First-principles data

BLYP gives CoCu (No. 187) a unit cell volume (Z = 1) of 24.17 Å³ and a volume per atom of 12.09 Å³.
r2SCAN-L predicts that HgZn<sub>3</sub>S<sub>3</sub>Te (No. 156) has a unit cell volume of 185.5 Å³ and a number of formula units Z of 1.
r²SCAN predicts that TiSi<sub>3</sub> (No. 74) has a unit cell volume (160 atoms) of 2491 Å³.
r²SCAN predicts that Li2BeSiO4 (C2221) has a unit cell volume of 287.7 Å³ and a number of atoms in the cell of 32.
r2SCAN+rVV10 predicts that Ba<sub>2</sub>MnPd<sub>3</sub>Sb<sub>4</sub> (No. 115) has a unit cell volume of 245.2 Å³ and a number of formula units Z of 1.
PET-OMAD-S (machine-learned potential) predicts that elemental silicon (Si) (No. 12) has a unit cell volume of 333.1 Å³ and a number of atoms in the cell of 16.
GGA-PBE predicts that Cs3LuBr6 (P21/c) has a unit cell volume of 903.4 Å³ and a number of atoms in the cell of 20.
GGA-PBEsol gives CuPtAl<sub>2</sub> (No. 65) (remark: doubtful: it relaxed to a cell whose proportions differ from the given one's by over 8%) a unit cell volume of 109.4 Å³ and a number of formula units Z of 2.
r2SCAN+rVV10 gives AlNH2 (P3m1) a unit cell volume of 38.40 Å³ and a number of formula units Z of 1.
r2SCAN+U gives Ra<sub>2</sub>UAmO<sub>6</sub> (No. 12) a unit cell volume of 354.4 Å³ and a number of atoms in the cell of 20.
r²SCAN predicts that ScSn2 (I41/amd) has a unit cell volume (24 atoms) of 565.7 Å³.
r²SCAN gives Mg<sub>4</sub>ZnHgO<sub>6</sub> (No. 12) a unit cell volume (Z = 2) of 248.0 Å³.